mBEEF predicts that tetragonal NdAuIn3 (I4mm, #107) (remark: another spin order may be lower) has a magnetic moment per formula unit of 3.69 μB. DFT-r2SCAN predicts that SnCd$_{2}$SF$_{4}$ (R$\bar{3}$m, No. 166) has a magnetic moment per formula unit of 0.00 μB. rev-vdW-DF2 gives Ba$_{5}$Sb$_{2}$Te$_{5}$F$_{6}$ (Cm, No. 8) a magnetic moment per formula unit of 0.00 μB. DFT-r2SCAN predicts that Al$_{2}$MgGeN$_{4}$ (Cmc2$_{1}$, No. 36) has a magnetic moment per formula unit of 0.00 μB. DFT-HSE06 gives Fe$_{2}$RuIrSr$_{2}$Si$_{4}$ (C222, No. 21) (remark: another spin order may be lower) a magnetic moment per formula unit of 3.56 μB. r2SCAN+U gives LiMo2O4 (C2/c) a magnetic moment per formula unit of 0.00 μB. r2SCAN+D4 predicts that HTeO$_{2}$Cl (P2$_{1}$2$_{1}$2$_{1}$, No. 19) has a magnetic moment per formula unit of 0.00 μB. DFT-r2SCAN predicts that Fe4Mn2CoPt (P4/mmm) (remark: another spin order may be lower) has a magnetic moment per formula unit of 20.77 μB. r2SCAN+U predicts that NiBe$_{4}$O$_{5}$ (Pca2$_{1}$, No. 29) has a magnetic moment per formula unit of 0.00 μB. DFT-HSE06 predicts that CaTiO$_{3}$ (calcium titanium oxide) (P4/mbm, No. 127) has a magnetic moment per formula unit of 0.00 μB. r2SCAN+rVV10 predicts that Y$_{3}$GeTaCl$_{5}$ (P1, No. 1) (remark: the magnetic order is undecided) has a magnetic moment per formula unit of 0.02 μB. DFT-PBE gives HoZrS2 (R-3m) (remark: 4f moments left out) a magnetic moment per formula unit of 0.00 μB.